First-principles data

Within OFR2, NbV2CN2 [Amm2] (remark: doubtful: it includes the strain energy of another functional's geometry) is found to have a heat of formation of -0.99 eV per atom. YInAl2N4 [I-4] was studied in PET-OMAD-S (machine-learned potential), where its atomic volume equals 13.2 Å³ per atom. LaPtAu [C2/m] was studied in r2SCAN meta-GGA, where its ρ × λ (worst axis) equals 24.3 ×10⁻¹⁶ Ω m². Mg2RhZn6 [P42/mnm] was studied in r2SCAN meta-GGA, where its EFG Vzz (Mg) equals 0.66 ×10²¹ V/m², its EFG asymmetry parameter η at the Mg site equals 0.63, its magnitude of e²qQ/h at the Mg site equals 3.18 MHz and its maximum magnesium nuclear quadrupole resonance (NQR) frequency equals 0.893 MHz. MgCdZn2Se4 [Pmm2] was studied in r2SCAN meta-GGA, where its unit-cell edge length a equals 4.121 Å, its b-axis lattice constant equals 4.125 Å, its cell parameter along the c axis equals 11.79 Å, its density equals 4.835 g cm⁻³ and its average nearest-neighbor distance equals 2.513 Å. The (20-1) surface of ThTa2O7 [C2/m] was studied in r2SCAN meta-GGA, where its VBM depth below vacuum equals 7.38 eV. Within r2SCAN+U, Sr2Mn(BO3)2 [C2/m] (at 600 K) is found to have an intragranular κ_lat along the a axis (grain size 100 nm) of 1.7 W/m·K, a single-grain lattice thermal conductivity κl (b axis, 100 nm grain) of 1.6 W/m·K and an intragranular κ_lat along the c axis (grain size 100 nm) of 1.5 W/m·K. The (011) surface of orthorhombic Mo2NiB2 (terminated by half a plane of Ni, with MoB beneath) was studied in r2SCAN meta-GGA, where its displacement of surface nickel atoms away from the middle of the slab equals -0.09 Å. La5Y3As8 [R-3m] was studied in r2SCAN+rVV10, where its solar absorptance αs (opaque) equals 64 %, its visible light transmittance of a 10 nm film equals 44 %, its width of the hyperbolic region equals 0.00 eV and its average interband ε₂ between 800 and 2500 nm equals 8.9. Within r2SCAN meta-GGA, CaMgAgGa2 [I-4m2] is found to have a ρ × λ (worst axis) of 13.6 ×10⁻¹⁶ Ω m². The point defect S_O in a-Al–Hf–O (25 at.% Al, 12.5 at.% Hf and 62.5 at.% O) was studied in HSE06 hybrid DFT (remark: this method failed its lab check; a learned potential made the glass), where its std. dev. of the +2/+1 charge transition level (above VBM, over sites) equals 0.27 eV, its std. dev. of the +1/0 charge transition level (above VBM, over sites) equals 0.55 eV and its std. dev. of the +2/0 charge transition level (above VBM, over sites) equals 0.35 eV. Within PET-OMAD-S (machine-learned potential), GaAlSb2 [R3m] (at 2 GPa) is found to have an atomic volume of 27.8 Å³ per atom.